Calculated properties

crystal & symmetry & theory & result \\
\hline
tetragonal PdPt3Fe12 & I4/mmm & EAM (force field) & unit cell volume (Z = 2) 387.3 Å³ \\
hexagonal AgYbGe & P-62m & rev-vdW-DF2 & volume of the conventional unit cell 184.8 Å³; number of formula units Z 3 \\
orthorhombic AuY & Cmcm & r2SCAN meta-GGA & unit cell volume (Z = 4) 190.3 Å³ \\
LiInS2 & P-4m2 & r2SCAN+SOC & unit cell volume (Z = 1) 90.69 Å³ \\